DFT results

AlCe3S7V (P6_3), at T = 600 K | r2SCAN | a-axis lattice thermal conductivity 0.89 W/m-K | lattice contribution to the b-axis thermal conductivity 0.89 W/m-K | c-axis lattice thermal conductivity 1.4 W/m-K
Ba4Mn3TiO12 (R-3m), at 600 K | r²SCAN+U | a-axis lattice thermal conductivity 2.6 W/m-K | lattice contribution to the b-axis thermal conductivity 2.6 W/m-K | c-axis lattice thermal conductivity 3.5 W/m-K
CuSbTe2 (Pnma), at 300 K | r²SCAN+rVV10 | a-axis lattice thermal conductivity 1.4 W/m-K | lattice contribution to the b-axis thermal conductivity 2.1 W/m-K | c-axis lattice thermal conductivity 0.85 W/m-K; vs measured: CuSbTe2 (phase not stated): thermal conductivity = 1.34 W/(m K)
FeS (Cmme), at T = 600 K | r²SCAN+rVV10 | κ_lat 5.9 W/m-K | lattice thermal conductivity without isotope scattering 5.9 W/m-K | lattice thermal conductivity at a grain size of 100 nm 4.3 W/m-K | thermal diffusivity of the lattice 2.7 mm²/s | isochoric heat capacity per unit volume 2.19 MJ/(m³ K) | anharmonic phonon line width in % of frequency (heat-capacity-weighted average) 2.2
ordered Ge0.5Si0.5 (C2/m), at T = 300 K | r2SCAN | a-axis lattice thermal conductivity 36 W/m-K | lattice contribution to the b-axis thermal conductivity 58 W/m-K | c-axis lattice thermal conductivity 42 W/m-K
ZnIn2Se3S (P1), at 600 K | r²SCAN+rVV10 | a-axis lattice thermal conductivity 2.3 W/m-K | lattice contribution to the b-axis thermal conductivity 2.4 W/m-K | c-axis lattice thermal conductivity 2.6 W/m-K
NaMnSi2O6 (C2/c), at 300 K | r²SCAN+U | κ_lat 8.0 W/m-K | lattice thermal conductivity without isotope scattering 8.0 W/m-K | lattice thermal conductivity at a grain size of 100 nm 5.5 W/m-K | thermal diffusivity of the lattice 3.1 mm²/s | isochoric heat capacity per unit volume 2.61 MJ/(m³ K) | anharmonic phonon line width in % of frequency (heat-capacity-weighted average) 1.5
O5TaV (P4/n), at T = 600 K | r2SCAN | a-axis lattice thermal conductivity 3.1 W/m-K | lattice contribution to the b-axis thermal conductivity 3.1 W/m-K | c-axis lattice thermal conductivity 2.6 W/m-K
Ag3P11 (Cm), at T = 600 K | r2SCAN | κ_lat 1.1 W/m-K | lattice thermal conductivity without isotope scattering 1.1 W/m-K | lattice thermal conductivity at a grain size of 100 nm 0.75 W/m-K | thermal diffusivity of the lattice 0.55 mm²/s | isochoric heat capacity per unit volume 1.94 MJ/(m³ K) | anharmonic phonon line width in % of frequency (heat-capacity-weighted average) 4.4
Ba2Ge2MgO7 (P-42_1m), at T = 300 K | r2SCAN | a-axis lattice thermal conductivity 2.8 W/m-K | lattice contribution to the b-axis thermal conductivity 2.8 W/m-K | c-axis lattice thermal conductivity 2.2 W/m-K
CmHCl2 (R3m), at T = 600 K | r²SCAN+rVV10 | κ_lat 3.9 W/m-K | lattice thermal conductivity without isotope scattering 3.9 W/m-K | lattice thermal conductivity at a grain size of 100 nm 2.9 W/m-K | thermal diffusivity of the lattice 2.2 mm²/s | isochoric heat capacity per unit volume 1.78 MJ/(m³ K) | anharmonic phonon line width in % of frequency (heat-capacity-weighted average) 4.1
CN2O2Pr2 (P-3m1), at T = 300 K | r2SCAN | κ_lat 8.8 W/m-K | lattice thermal conductivity without isotope scattering 8.9 W/m-K | lattice thermal conductivity at a grain size of 100 nm 6.3 W/m-K | thermal diffusivity of the lattice 4.6 mm²/s | isochoric heat capacity per unit volume 1.91 MJ/(m³ K) | anharmonic phonon line width in % of frequency (heat-capacity-weighted average) 2.5
Dy2O4Sr (Pnma), at T = 600 K | r2SCAN | κ_lat 2.3 W/m-K | lattice thermal conductivity without isotope scattering 2.3 W/m-K | lattice thermal conductivity at a grain size of 100 nm 2.0 W/m-K | thermal diffusivity of the lattice 0.86 mm²/s | isochoric heat capacity per unit volume 2.71 MJ/(m³ K) | anharmonic phonon line width in % of frequency (heat-capacity-weighted average) 6.1
FeMg2O6Te (P1), at T = 600 K | r²SCAN+U | a-axis lattice thermal conductivity 4.0 W/m-K | lattice contribution to the b-axis thermal conductivity 3.8 W/m-K | c-axis lattice thermal conductivity 3.8 W/m-K
La6MoO12 (R-3), at T = 600 K | r2SCAN | a-axis lattice thermal conductivity 1.7 W/m-K | lattice contribution to the b-axis thermal conductivity 1.7 W/m-K | c-axis lattice thermal conductivity 2.1 W/m-K
Ca7CuO12Pt2 (C2), at T = 300 K | r2SCAN | a-axis lattice thermal conductivity 3.2 W/m-K | lattice contribution to the b-axis thermal conductivity 2.3 W/m-K | c-axis lattice thermal conductivity 3.2 W/m-K